Task: estimate the r²SCAN+U result for TiNiSiO5 (Cc).
Answer: net moment per formula unit 0.00 μB

Q: What does BEEF-vdW give for Sn2PdCuS6 (Cm) (remark: another spin order may be lower)?
A: The net moment per formula unit is 0.75 μB.

Q: What does DFT (PBE) give for AlCo5Si2 (Pbam) (remark: other calculations of this phase find no net moment)?
A: The net moment per formula unit is 1.88 μB.

Task: estimate the HSEsol result for boron trioxide (B2O3) (Pbcn).
Answer: net moment per formula unit 0.00 μB

Task: estimate the DFT (r2SCAN) result for W2ReFe2 (R-3m).
Answer: net moment per formula unit 5.14 μB

Q: What does DFT (r2SCAN) give for CaMnRuGe2 (I-4m2)?
A: The net moment per formula unit is 2.90 μB.

Task: estimate the r²SCAN+U result for PuTl2Cl6 (C2/m).
Answer: net moment per formula unit 4.00 μB

Q: What does LAK give for V4GaS8 (F-43m)?
A: The net moment per formula unit is 5.00 μB.

Q: What does r²SCAN+U give for MnCs3Cl5 (I4/mcm) (remark: the magnetic order is undecided)?
A: The net moment per formula unit is 5.00 μB.

Task: estimate the rev-vdW-DF2 result for Tl2Ba3 (I4/mmm).
Answer: net moment per formula unit 0.00 μB

Q: What does PBE+U give for ZnMn2As2 (P-3m1) (remark: in its own antiferromagnetic order)?
A: The net moment per formula unit is 0.00 μB.

Q: What does TASK give for Na3UO4 (I4/mmm) (remark: other calculations of this phase find no net moment)?
A: The net moment per formula unit is 1.00 μB.